Simulation summary

Task: estimate the r2SCAN result for Nb2W [I4/mmm].
Answer: unit cell volume 103.3 Å³ and number of formula units Z 2

Task: estimate the r²SCAN+rVV10 result for Sc2CuKSe4 [Cmcm, No. 63].
Answer: volume of the unit cell (32 atoms) 725.1 Å³

Q: What does r2SCAN give for CsSb4F13 [I-4]?
A: The unit-cell volume is 627.5 Å³, the number of atoms in the cell is 36 and the volume per atom is 17.43 Å³.

Q: What does r2SCAN give for BaBiO5N [Cm, No. 8]?
A: The cell volume V is 532.2 Å³ and the number of formula units Z is 4.

Q: What does LAK give for Al3Co2Ru [P4/mmm, No. 123]?
A: The conventional cell volume is 73.90 Å³, the number of atoms in the cell is 6 and the volume per atom is 12.32 Å³.

Q: What does r2SCAN give for SrPtGa2Ge [Imm2]?
A: The conventional cell volume (10 atoms) is 199.8 Å³.

Q: What does r2SCAN give for HfCa6Se8 [Fm-3m, No. 225]?
A: The volume of the unit cell (Z = 4) is 1636 Å³.

Q: What does PET-OMat (a learned potential that was trained on PBE), at its own relaxed structure and not DFT's give for alpha-CdSO4?
A: The unit-cell volume (Z = 2) is 156.7 Å³.

Task: estimate the PBEsol result for CuTa5 [Cmmm, No. 65].
Answer: volume of the conventional unit cell 200.3 Å³, number of atoms in the cell 12 and volume per atom 16.69 Å³

Task: estimate the r2SCAN result for RbHgHF6 [P-1, No. 2].
Answer: unit-cell volume (Z = 1) 132.7 Å³

Q: What does LDA give for Ruddlesden-Popper ZrSr2O4 [I4/mmm, No. 139]?
A: The unit-cell volume is 207.6 Å³ and the number of atoms in the cell is 14.

Task: estimate the PET-OMAD-S (machine-learned potential) result for Sn5C [Fmmm, No. 69].
Answer: unit cell volume 1427 Å³, number of formula units Z 8 and volume per atom 29.73 Å³

Task: estimate the rev-vdW-DF2 result for Sn2CuAg [P4mm, No. 99] (remark: doubtful).
Answer: unit cell volume (Z = 1) 82.13 Å³

Q: What does PET-MAD-S 1.6 (machine-learned potential) give for CsY2CAs [P4mm]?
A: The unit cell volume (5 atoms) is 174.2 Å³.

Q: What does HSE06 give for KRbC2O2 [Cmcm, No. 63]?
A: The unit cell volume is 430.0 Å³ and the number of formula units Z is 4.

Q: What does HSE06 give for Bi2Sn2PbAu3Pt2Sc5 [Imm2, No. 44]?
A: The cell volume V (30 atoms) is 683.4 Å³ and the volume per atom is 22.78 Å³.

Task: estimate the r²SCAN-L result for NiRuGe2 [P4/mmm, No. 123].
Answer: unit cell volume (Z = 1) 53.54 Å³

Q: What does r²SCAN+SOC give for W2TaHfSi4 [Pmmm, No. 47]?
A: The unit cell volume (8 atoms) is 122.0 Å³.

Task: estimate the r2SCAN result for Ga2Be5Cu2Ni3 [I4mm, No. 107].
Answer: cell volume (Z = 2) 247.0 Å³ and volume per atom 10.29 Å³

Q: What does PBE+D3(BJ) give for In2SbAsSeTe5 [Pm, No. 6]?
A: The unit cell volume (Z = 1) is 286.8 Å³.

Task: estimate the r2SCAN result for Al2CoSi [P2_1/c, No. 14].
Answer: volume of the conventional unit cell (16 atoms) 215.4 Å³

Task: estimate the LDA result for GaAs.
Answer: unit cell volume (8 atoms) 178.7 Å³ and volume per atom 22.34 Å³

Q: What does CHGNet 0.3.0 (machine-learned potential) give for TiZr2HfO8 [Amm2, No. 38]?
A: The conventional cell volume is 270.8 Å³ and the number of formula units Z is 2.

Q: What does r2SCAN give for Sr5MgSe5S [Cm]?
A: The conventional cell volume is 688.0 Å³ and the number of atoms in the cell is 24.

Task: estimate the GFN1-xTB (tight binding) result for Ga8NAs7 [R3, No. 146].
Answer: unit cell volume (hexagonal axes, 48 atoms) 988.9 Å³

Q: What does r²SCAN+rVV10 give for YbAl2Cl8 [I41/acd]?
A: The cell volume V (88 atoms) is 2461 Å³.

Task: estimate the optB86b-vdW result for Ag2Ti [P6/mmm, No. 191].
Answer: conventional cell volume 50.49 Å³ and number of atoms in the cell 3

Q: What does r²SCAN+rVV10 give for ZrBrCl2 [Amm2, No. 38]?
A: The conventional cell volume is 450.2 Å³ and the number of formula units Z is 4.

Task: estimate the optB88-vdW result for LiFePO4 [Pnma].
Answer: unit cell volume (Z = 4) 291.2 Å³

Task: estimate the r²SCAN+U+rVV10 result for MoZrBr2Cl6 [P2, No. 3].
Answer: cell volume V (Z = 1) 277.7 Å³

Task: estimate the r2SCAN result for Cu9Ag [Cmmm, No. 65].
Answer: volume of the conventional unit cell (20 atoms) 241.1 Å³ and volume per atom 12.05 Å³

Q: What does r2SCAN give for V4CoGa3 [P-4m2]?
A: The volume of the unit cell (Z = 1) is 108.2 Å³ and the volume per atom is 13.53 Å³.